compound  symmetry  theory  result
As4Mg4Pd5  P-43m, no. 215  r2SCAN meta-GGA  formation energy -0.56 eV/atom
Ni2ScSi2Ti  Pmn2_1, no. 31  r2SCAN meta-GGA  magnetic moment 0.00 μB/atom